Simulation summary

In3PAs2 in I-4m2 by SevenNet-l3i5 (machine-learned potential) → cell volume V (Z = 2) 343.2 Å³
SnS2 in Fd-3m by HSE06 hybrid DFT → cell volume V (Z = 16) 1130 Å³
Ti3RuAg4 in P4/mmm by r2SCAN+D3(BJ)-ATM → unit cell volume 128.7 Å³, number of atoms in the cell 8, volume per atom 16.09 Å³
PbBiO2Cl in Pnma by r2SCAN+rVV10 → unit cell volume (Z = 4) 385.8 Å³
Sc3GaS6 in R3 by r2SCAN meta-GGA → cell volume V (hexagonal axes, 30 atoms) 613.8 Å³
TiTa4Mo in F-43m by TPSS → unit-cell volume (Z = 4) 438.5 Å³
ZrTi3N4O2 in Amm2 by r2SCAN+D3(BJ)-ATM → unit-cell volume 298.3 Å³, number of atoms in the cell 20, volume per atom 14.91 Å³
SrCaZn in Pnma by r2SCAN meta-GGA → unit cell volume 439.9 Å³, number of atoms in the cell 12
ZrCu5Sb in P4/nmm by r2SCAN meta-GGA → conventional cell volume (14 atoms) 206.1 Å³, volume per atom 14.72 Å³
CaTiPt2Sn in I-4m2 by HSE06 hybrid DFT → unit cell volume (10 atoms) 205.9 Å³, volume per atom 20.59 Å³
TaNbCo6 in P-6m2 by MACE-MPA-0 (machine-learned potential) → conventional cell volume (8 atoms) 97.64 Å³
YSc2Ga2N5 in Immm by DFT (PBEsol) → cell volume V 226.2 Å³, number of atoms in the cell 20, volume per atom 11.31 Å³
CaGaSnH in P3m1 by DFT (PBE) → volume of the unit cell (Z = 1) 83.24 Å³, volume per atom 20.81 Å³
Ti4MoNi3 in Pmmm by r2SCAN meta-GGA → unit cell volume (8 atoms) 111.4 Å³
Na2ZrTeO6 in P21/c by r2SCAN+rVV10 → unit-cell volume (Z = 2) 235.6 Å³
Li2Mn2SnO6 in Cmce by PBE+U → conventional cell volume 514.4 Å³, number of formula units Z 4, volume per atom 11.69 Å³
L21 HfNi2Ga by DFT-LDA → unit cell volume 210.1 Å³, number of formula units Z 4, volume per atom 13.13 Å³
GaAlP2 in Pmc21 by revPBE+D3 → volume of the unit cell 166.0 Å³, number of atoms in the cell 8, volume per atom 20.75 Å³
Pd5Ni in P4/mmm by OFR2 → cell volume 84.04 Å³, number of atoms in the cell 6
L12 Mn3Ir in Pm-3m by rVV10 → unit cell volume 50.60 Å³, number of atoms in the cell 4
MnFe2Co in C2/m by SevenNet-0 (machine-learned potential) (remark: doubtful: it relaxed to a cell whose proportions differ from the given one's by over 8%) → cell volume V 176.2 Å³, number of formula units Z 4
ZrBrCl in P21/m by r2SCAN+rVV10 → unit-cell volume (Z = 2) 143.5 Å³
CdGa4Sb4S in Cm by r2SCAN meta-GGA → volume of the unit cell 564.2 Å³, number of formula units Z 2
ilmenite CdSnO3 in R-3 by PET-OMAD-S+D3(BJ) (machine-learned potential) → volume of the unit cell (hexagonal axes, Z = 6) 382.9 Å³